Calculated properties

| Formula | Space group | Theory | Result |
|---|---|---|---|
| orthorhombic niobium oxide phosphate | - | r²SCAN | formation energy -2.7 eV atom⁻¹ |
| TiAsTe | Immm | revTPSS | G 74.8 GPa; elastic modulus 176 GPa |